Computed values

r²SCAN gives a neutral Hg vacancy (VHg) (next to 4 Te) in trigonal HgZn2SeTe2 (space group P3m1, no. 156) (36-atom cell) an average outward relaxation of the first-neighbor shell around the defect of -0.351 Å and a largest host-atom relaxation distance of 0.393 Å. r²SCAN predicts that a neutral Sn vacancy (VSn) (4-fold site) in tetragonal Sr2Rh4AgSn3 (space group P-4m2, no. 115) (30-atom cell) has an average outward relaxation of the first-neighbor shell around the defect of 0.136 Å and a largest host-atom relaxation distance of 0.143 Å. r²SCAN predicts that a neutral Zr vacancy (VZr) (8-fold site) in hexagonal Zr5Sb3 (space group P6_3/mcm, no. 193) (32-atom cell) has an average outward relaxation of the first-neighbor shell around the defect of -0.073 Å and a largest host-atom relaxation distance of 0.107 Å. r²SCAN gives a neutral Zn-on-Co antisite (site 2 of 3) in Y4Co3Zn (space group Pmm2) (32-atom cell) (remark: doubtful: the result may have an error that comes from the set-up or the analysis) an average outward relaxation of the first-neighbor shell around the defect of 0.016 Å.